Computed values

| Formula | Space group | Case | Functional | Remark | Highest stable charge state [e] | min. stable charge state [e] |
|---|---|---|---|---|---|---|
| wurtzite aluminum nitride | P63mc | (Vac(N) + C(N)) complex | HSE06 | shallow levels aren't counted | 3 | -2 |
| diamond cubic silicon | Fd-3m | (Sb(Si) + Sb(Si)) complex | HSE06 | shallow levels aren't counted | 2 | 0 |
| α-alumina | R-3c | (Zn(Al) + Zn(Al)) complex | HSE06 | shallow levels aren't counted | 2 | -2 |
| zinc-blende GaAs | F-43m | Ga on As's site next to Te on As's site | HSE06 | shallow levels aren't counted | 1 | -1 |
| wurtzite gallium nitride | P63mc | (Mn(Ga) + C(N)) complex | HSE06 | shallow levels aren't counted | 1 | -2 |